AgK5O2Se (P4/mmm, no. 123), in the K5AgO2Po lattice
functional: DFT (PBEsol)
c33: 46.32 GPa
c44: 7.88 GPa
Poisson's ratio (Hill): 0.259
speed of sound (longitudinal, polycrystalline): 3.549 km s⁻¹
polycrystalline transverse sound velocity: 2.025 km s⁻¹
θD^el: 215.9 K

C4F6 (R-3m), +1% biaxial strain in the (0001) plane
functional: PBEsol+D3(BJ)
remark: without LO-TO splitting
ω_max(Γ): 2340 1/cm

SnAlSc (I4/mmm, no. 139)
functional: SG4
atomic volume: 20.5 Å3/atom

tin ditelluride (SnTe2) (P-3m1, no. 164)
functional: r²SCAN+rVV10
NN Sn–Te separation: 2.96 Å

Ca5SrO6 (C2/m, no. 12), Ca-site vacancy (VCa), Wyckoff site 4g, x = 0, y = 0.33, z = 0, growth conditions minimizing the defect's E_form
functional: r²SCAN with HSE06 band edges
formation energy with the Fermi level at midgap: 0.32 eV

L12 Pt3Zr
functional: MACE-MPA-0 (machine-learned potential)
remark: without LO-TO splitting
ω_max(Γ): 185 1/cm

Al2GaCu3Se6 (C2, no. 5)
functional: DFT (r2SCAN)
most intense Raman peak: 185 1/cm
area fraction of the most intense Raman line in per cent: 46
scattering efficiency of the most intense Raman band: 4300 ×10⁻⁹ per cm per sr
sum of the scattering efficiencies of all Raman lines: 9300 ×10⁻⁹ per cm per sr
orientationally averaged clamped-ion permittivity: 7.70

rock-salt muriate of potash, K diffusion via vacancies, charge state -1
functional: RPA+ on r²SCAN's orbitals
E_mig for a single NN jump of 4.45 Å: 0.71 eV

SrCu2O2 (I41/amd)
functional: DFT (r2SCAN)
distance to the convex hull: 29 meV per atom
cohesive energy (E_coh): 4.58 eV per atom
calculated density: 5.61 g cm⁻³
experiment: density = 5.51 g/cm³ (single crystal, direct density measurement)

rosiaite-type calcium metaantimonate, Cl dopant on an O site (ClO), optimal growth conditions for forming the defect
functional: r²SCAN with HSE06 band edges
remark: further charges may be stable
formation energy with the Fermi level at midgap: 1.16 eV

Al6CuBa (P4/mmm, no. 123)
functional: DFT (r2SCAN)
ωp: 4.47 eV
root-mean-square Fermi velocity: 7.17 ×10⁵ m/s
product of electrical resistivity ρ and carrier mean free path λ: 19.4 ×10⁻¹⁶ Ω m²
ωp,min: 3.13 eV
maximum plasma energy ħω_p: 5.01 eV
best-axis ρλ: 15.6 ×10⁻¹⁶ Ω m²

Mg8PdSi2 (C2/m)
functional: DFT (r2SCAN)
CIE 1976 lightness: 83
a* (CIELAB colour): 1
b*: -5
CIELAB chroma C*: 5

ordered CdSe0.5Te0.5 (I-42d, no. 122), under an applied pressure of 2 GPa
functional: bond-order (force field)
atomic volume: 29.3 Å3/atom

a-Al0.65Si0.35O1.51N0.11
functional: r²SCAN with HSE06's shift
remark: a learned potential made the glass
calculated Eg (Tauc): 5.867 eV
index of refraction (n) for 633 nm light: 1.637

C30H18N4O6 (P1, no. 1)
functional: r²SCAN + spin-orbit coupling
SOC-induced valence-band spin splitting: 0.00 meV
spin splitting of the conduction band: 0.00 meV

CaBi2O6Te (R3, no. 146)
functional: DFT (r2SCAN)
number of electrons in occupied 6s states per Bi atom: 1.7
barycentre of the filled part of the Bi 6s band referenced to the valence band edge Ev: -8.80 eV
number of electrons in occupied 6p states per Bi atom: 1.4
barycentre of the filled part of the Bi 6p band referenced to the valence band edge Ev: -4.02 eV
number of electrons in occupied 5s states per Te atom: 1.4
barycentre of the filled part of the Te 5s band referenced to the valence band edge Ev: -8.99 eV

NpPaMnO6 (C2/c, no. 15)
functional: r²SCAN+U
NN Np–O separation: 2.07 Å
NN Pa–O separation: 2.13 Å
NN Mn–O separation: 2.15 Å

Mg2Ge3O8 (P63mc)
functional: DFT (r2SCAN)
atomic volume: 10.3 Å3/atom

EuHg (Pm-3m)
functional: DFT (r2SCAN)
calculated bandgap energy: 0.00 eV

In2SrSe4 (Fddd, no. 70)
functional: HSEsol
calculated smallest valence-to-conduction band separation at the same k-point: 2.51 eV
calculated band gap in the presence of spin-orbit coupling: 2.40 eV
calculated density: 5.25 g cm⁻³
energy above the convex hull of competing phases: -49 meV per atom

YAgS2 (Pnma)
functional: r²SCAN shifted to the HSE06 gap
long-wavelength limit of the optical refractive index n∞: 2.46
ε∞: 6.04
optical constant n at 589 nm: 2.61
Δn (long-wavelength limit): 0.073
optical birefringence at 589 nm: 0.095
Abbe no.: 13

rhombohedral antimony(III) iodide (R-3, no. 148)
functional: r²SCAN+rVV10
vibrational contribution to the free energy at 50 K: 12 meV per atom
vibrational contribution to the free energy at 100 K: 1 meV per atom
vibrational contribution to the free energy at 200 K: -37 meV per atom
vibrational contribution to the free energy at 298 K: -87 meV per atom
vibrational contribution to the free energy at 600 K: -284 meV per atom
vibrational contribution to the free energy at 1000 K: -606 meV per atom

VBa2S3F2 (Pnma, no. 62)
functional: DFT (r2SCAN)
hole effective mass along a: 16 m0
hole eff. mass (c direction): 33 m0

Ag2EuSrTe2F2 (P4mm, no. 99)
functional: DFT (r2SCAN)
Vzz(Eu): 8.22 ×10²¹ V/m²
η of the EFG at Eu: 0.00
absolute value of eQV_zz/h at the europium nucleus: 179 MHz
highest-frequency Eu NQR line: 53.8 MHz
Vzz(F): 0.73 ×10²¹ V/m²
η of the EFG at F: 0.82